Calculated properties

Within r²SCAN+rVV10, Sb(BO3)(TeO3) in P3 is found to have a unit-cell volume of 111.4 Å³ and a number of formula units Z of 1.
TaW3B4 in Cm was studied in r²SCAN, where its unit-cell volume (Z = 2) equals 169.2 Å³ and its volume per atom equals 10.57 Å³.
C6H14Fe2N4O4Se2 in P-1 was studied in rVV10, where its unit-cell volume (32 atoms) equals 353.9 Å³.
MoTaCN in P3m1 was studied in r²SCAN, where its unit-cell volume (4 atoms) equals 41.72 Å³.
iron platinum in Pm-3m was studied in r²SCAN (remark: not the ground state), where its unit-cell volume (2 atoms) equals 28.36 Å³.
Within vdW-DF3-opt2, BaSr3CaO5 in Cm is found to have a unit-cell volume of 345.8 Å³ and a number of formula units Z of 2.
Within GGA-PBEsol, BaPdO3 in P6_3mc is found to have a unit-cell volume of 148.1 Å³ and a number of formula units Z of 2.
Within r²SCAN, Cu2SiSe3 in Cc is found to have a unit-cell volume (Z = 4) of 496.4 Å³ and a volume per atom of 20.68 Å³.